Computed values

Al0.4O0.6 glass, substitutional cadmium impurity at the aluminum site, mean value for the sites sampled by HSE06 hybrid DFT (remark: this method missed its lab check; a learned potential made the glass) -> vertical transition level (0 → -1) relative to the valence band maximum 2.60 eV, 0 → -1 charge transition level below the conduction band bottom, atoms fixed in the relaxed structure of charge state 0 2.86 eV